DFT results

* Ba4MnSb3O12 in Im-3m, at 600 K: r2SCAN+U (remark: metallic, and in good metals electrons carry most of the heat; the lattice part leaves out scattering by electrons, so may be too high) lattice contribution to thermal conductivity in the isotopically pure limit 2.0 W/m·K, volumetric specific heat at constant volume 2.77 MJ/(m³ K), cubic-to-harmonic force ratio in percent at classical thermal displacements 26